Q: What does r²SCAN+rVV10 give for I-42d ZnGeAs2(110) on I-42d ZnSnP2(110) (remark: not checked against measurements)?
A: The valence band offset Ev(ZnGeAs2) − Ev(ZnSnP2) is 0.36 eV and the conduction band offset Ec(ZnGeAs2) − Ec(ZnSnP2) is -0.33 eV.

Q: What does r²SCAN+rVV10 with HSE06 band edges give for a monoclinic Ta2O5(110)/orthorhombic Na2S5(001) heterostructure?
A: The valence band offset Ev(Ta2O5) − Ev(Na2S5) is -1.63 eV and the conduction band offset Ec(Ta2O5) − Ec(Na2S5) is 0.28 eV.

Task: estimate the r²SCAN+rVV10 with HSE06 band edges result for a hexagonal LiO(0001)/hexagonal WS2(0001) heterostructure.
Answer: valence band offset Ev(LiO) − Ev(WS2) 0.177 eV and conduction band offset Ec(LiO) − Ec(WS2) 3.04 eV

Task: estimate the r²SCAN+rVV10 with HSE06 band edges result for a monoclinic ScAl3N4(010) [wurtzite (11-20)]/tetragonal CuBSe2(101) heterostructure.
Answer: valence band offset Ev(ScAl3N4) − Ev(CuBSe2) -1.83 eV and conduction band offset Ec(ScAl3N4) − Ec(CuBSe2) 0.86 eV

Task: estimate the r²SCAN+rVV10 with HSE06 band edges result for a cubic SrTiO3(100)/tetragonal HfO2(001) heterostructure.
Answer: valence band offset Ev(SrTiO3) − Ev(HfO2) 1.03 eV and conduction band offset Ec(SrTiO3) − Ec(HfO2) -1.94 eV

Task: estimate the r²SCAN+rVV10 with HSE06 band edges result for a cubic BeSe(110)/post-perovskite CaPtO3(110) heterostructure.
Answer: valence band offset Ev(BeSe) − Ev(CaPtO3) -0.15 eV and conduction band offset Ec(BeSe) − Ec(CaPtO3) 0.08 eV

Q: What does r²SCAN+rVV10 give for a cubic InP(111)A/cubic GaAs(111)B heterostructure, coincidence cell 3 (remark: not checked against measurements)?
A: The valence band offset Ev(InP) − Ev(GaAs) is -0.23 eV and the conduction band offset Ec(InP) − Ec(GaAs) is -0.10 eV.
In experiments on the interface of InP with GaAs, the conduction band offset is 0.43 eV (in size).

Q: What does r²SCAN+rVV10 with HSE06 band edges give for a tetragonal Sr3SiO5(101)/monoclinic Y2SiO5(10-1) heterostructure?
A: The valence band offset Ev(Sr3SiO5) − Ev(Y2SiO5) is 0.68 eV and the conduction band offset Ec(Sr3SiO5) − Ec(Y2SiO5) is -0.27 eV.

Q: What does r²SCAN+rVV10 with HSE06 band edges give for a zinc-blende AlSb(110)/cubic BeSe(110) heterostructure?
A: The valence band offset Ev(AlSb) − Ev(BeSe) is 1.07 eV and the conduction band offset Ec(AlSb) − Ec(BeSe) is -0.711 eV.

Q: What does r²SCAN+rVV10 with HSE06 band edges give for an orthorhombic BiF3(101)/orthorhombic YF3(101) heterostructure?
A: The valence band offset Ev(BiF3) − Ev(YF3) is 1.22 eV and the conduction band offset Ec(BiF3) − Ec(YF3) is -3.33 eV.

Q: What does r²SCAN+rVV10 with HSE06 band edges give for P-3m1 CaMg2N2(0001) on P-3m1 MgAl2C2(0001)?
A: The valence band offset Ev(CaMg2N2) − Ev(MgAl2C2) is -1.02 eV and the conduction band offset Ec(CaMg2N2) − Ec(MgAl2C2) is -0.245 eV.

Task: estimate the r²SCAN+rVV10 with HSE06 band edges result for a cubic NaF(100)/tetragonal BaS3(001) heterostructure.
Answer: valence band offset Ev(NaF) − Ev(BaS3) -2.28 eV and conduction band offset Ec(NaF) − Ec(BaS3) 4.11 eV

Q: What does r²SCAN+rVV10 with HSE06 band edges give for a cubic Rb2Se(110)/monoclinic Ga2O3(100) heterostructure?
A: The valence band offset Ev(Rb2Se) − Ev(Ga2O3) is 2.18 eV and the conduction band offset Ec(Rb2Se) − Ec(Ga2O3) is 0.65 eV.

Task: estimate the r²SCAN+rVV10 with HSE06 band edges result for a tetragonal LaOF(101)/monoclinic In6S7(101) heterostructure.
Answer: valence band offset Ev(LaOF) − Ev(In6S7) -2.72 eV and conduction band offset Ec(LaOF) − Ec(In6S7) 2.97 eV

Q: What does HSE06 give for I-42d AgAlS2(103) on I-42d CuAlSe2(103), fit 2 (remark: not checked against measurements)?
A: The valence band offset Ev(AgAlS2) − Ev(CuAlSe2) is -1.07 eV and the conduction band offset Ec(AgAlS2) − Ec(CuAlSe2) is -0.19 eV.

Task: estimate the r²SCAN+rVV10 with HSE06 band edges result for a cubic RbF(100)/cubic ZnSe(100) heterostructure.
Answer: valence band offset Ev(RbF) − Ev(ZnSe) -4.13 eV and conduction band offset Ec(RbF) − Ec(ZnSe) 1.27 eV